Crystal, Symmetry, System, Theory, Remark, Result
Ac₃BiS₃, No. 161, -, HSE06, -, "computed smallest direct band-gap energy E_g,dir 1.14 eV"
CrIr₃, No. 194, -, r2SCAN, -, average QTAIM atomic volume of Cr 8.7 Å³; average QTAIM atomic volume of Ir 15.3 Å³
AgCuCdSiTe₄, No. 82, substitutional Li impurity at the Cd site, HSE06, -, ε(0/−) − E_v 0.04 eV; E_c − ε(0/−) 1.13 eV
Mg₃RhIn, No. 63, -, r2SCAN, -, C11 115 GPa; C12 38.4 GPa; C13 60.4 GPa; C22 120 GPa; C23 59.5 GPa; C33 80.5 GPa
ZnGaAsS, No. 160, "S on the As site, at the chemical potential limit most favorable to the defect", r²SCAN with HSE06 band edges, -, energy of formation for net charge +1 with the electron chemical potential at the VBM -0.48 eV; energy of formation for net charge 0 with the electron chemical potential at the VBM 1.42 eV; energy of formation for net charge -1 with the electron chemical potential at the VBM 3.53 eV
KAgPtF6, P-31c, -, r2SCAN, -, principal EFG component V_zz at the F site 21.8 ×10²¹ V/m²; F quadrupolar asymmetry parameter η_Q 0.07
LaY3S6, P21/m, holes, HSE06+SOC, -, Seebeck coefficient at 900 K and a carrier concentration of 1e+18 cm⁻³ 597 uV/K; Seebeck coefficient at 900 K and a carrier concentration of 1e+19 cm⁻³ 399 uV/K; Seebeck coefficient at 900 K and a carrier concentration of 1e+20 cm⁻³ 206 uV/K; Seebeck coefficient at 900 K and a carrier concentration of 1e+21 cm⁻³ 51 uV/K
BaTaSbO₆, No. 163, calculated at 300 K, r2SCAN, -, "median phonon group velocity (heat-carrying modes, minimum-κ direction) 1.6 km s⁻¹; median lifetime of heat-carrying phonons along the direction of lowest thermal conductivity 13 ps"
Sc3Ru3Ge2Si, P-62m, -, r2SCAN, -, C11 302 GPa; C12 108 GPa; C13 107 GPa; C33 226 GPa; C44 119 GPa
Ce₂Zn₆Ge₃, No. 189, "single Ge ↔ Zn site swap, charge: 0", r2SCAN, -, E_f (close antisite pair) 0.87 eV
RhSi₃As₂, No. 1, -, r2SCAN, -, average QTAIM atomic volume of Rh 19.2 Å³; average QTAIM atomic volume of Si 14.0 Å³; average QTAIM atomic volume of As 23.5 Å³
InGa3Sb4, P-43m, "neutral Sb vacancy, Sb-rich", r²SCAN+rVV10, -, formation energy E_f 2.69 eV
Pd₃Si₄, No. 166, (0001) plane strained biaxially by -2.4%, PBEsol, -, density of electronic states g(E) within roughly 0.2 eV on either side of the Fermi level 0.357 states/eV per atom; strain energy 13.08 meV per atom; average in-plane stress (tensile positive) -5.385 GPa
half-Heusler VFeSb, -, pressurized to 2.5 GPa, r2SCAN, doubtful, lowest optical-branch frequency at the BZ center (negative for an imaginary mode) 229.7 cm^-1
SrCdSbH, No. 156, -, MACE-MPA-0 (machine-learned potential), -, mean atomic volume 24.1 Å3/atom
Sr₂CaPbS₄, No. 10, "neutral S vacancy (next to 1 Ca, 2 Pb and 3 Sr), 32-atom host supercell", r²SCAN+rVV10, -, computed energy separation between the highest filled and lowest empty states 1.327 eV